First-principles data

[r²SCAN] Nb4AuC3 (P63/mmc): unscreened plasma energy of the conduction electrons = 3.81 eV, minimum Drude plasma frequency over polarization directions = 2.59 eV, lowest plasmon frequency = 17.18 eV, plasmonic figure of merit −ε′/ε″ at 633 nm = 0.12, opaque-surface solar absorptance α_sol = 40 %, luminous transmittance T_lum for a 10 nm thin film = 20 %
[r2SCAN+rVV10] SnCuTe2 (P2/m): unscreened plasma energy of the conduction electrons = 2.60 eV, minimum Drude plasma frequency over polarization directions = 2.04 eV, lowest plasmon frequency = 14.88 eV, opaque-surface solar absorptance α_sol = 54 %, luminous transmittance T_lum for a 10 nm thin film = 25 %, hyperbolic bandwidth = 0.00 eV
[r²SCAN] Mg2NiIn2 (Ibam): unscreened plasma energy of the conduction electrons = 5.65 eV, minimum Drude plasma frequency over polarization directions = 4.75 eV, lowest plasmon frequency = 11.88 eV, plasmonic figure of merit −ε′/ε″ at 633 nm = 0.56, opaque-surface solar absorptance α_sol = 26 %, luminous transmittance T_lum for a 10 nm thin film = 23 %
[r2SCAN+U+rVV10] V2NaBr6 (C2/m): unscreened plasma energy of the conduction electrons = 0.42 eV, minimum Drude plasma frequency over polarization directions = 0.22 eV, lowest plasmon frequency = 0.55 eV, energy width of the transparent range above the plasmon = 3.62 eV, opaque-surface solar absorptance α_sol = 88 %, luminous transmittance T_lum for a 10 nm thin film = 93 %